DFT results

Task: estimate the HSE06+SOC result for Zn0.8125Mg0.1875S0.3125Se0.6875/In0.3125Ga0.6875P0.9375Sb0.0625 on Ge(110).
Answer: hole barrier from the first layer into the second -0.932 eV, theoretical first layer's gap 2.642 eV and theoretical second layer's gap 1.738 eV

Q: What does r2SCAN+rVV10 shifted to the HSE06 gap give for C13H13N3OS in #4?
A: The refractive index at 589 nm (nearly perpendicular to the bc plane) is 1.72, the refractive index at 589 nm (along b) is 2.16 and the refractive index at 589 nm (at 4° from c) is 2.47.

Task: estimate the r²SCAN result for TiMnIrSi in F-43m.
Answer: shear modulus 138 GPa, Young's modulus 351 GPa, Poisson ratio 0.27, density 10.6 g/cm³, hydrostatic bulk modulus 258 GPa and universal anisotropy index 0.02

Task: estimate the r²SCAN result for YZn on a H-terminated diamond(110) substrate.
Answer: interface energy 0.25 J/m²

Task: estimate the optB88-vdW result for AlAsGeSe in P3m1 (on the lattice of AlAsSiSe).
Answer: lowest optical phonon at the zone centre (negative if imaginary) 59.33 cm⁻¹

Task: estimate the HSE06 result for Li2TlPuO6 in #146.
Answer: theoretical least direct gap 2.42 eV

Q: What does r2SCAN+rVV10 give for ordered RbBr0.5Cl0.5 in #166?
A: The electron density of states mass is 0.40 m_e, the effective density of conduction states at 300 K is 6.4e+18 per cm³, the distance to the next conduction band is 2.28 eV, the hole mass is 5.4 m_e, the hole density of states mass is 7.8 m_e and the effective density of valence states at 300 K is 5.5e+20 per cm³.

Task: estimate the HSE06 result for Hf2IrPdSi2 in P21/m (remark: doubtful: it includes the strain energy of another functional's geometry).
Answer: energy relative to the P21/c order 12.15 meV/atom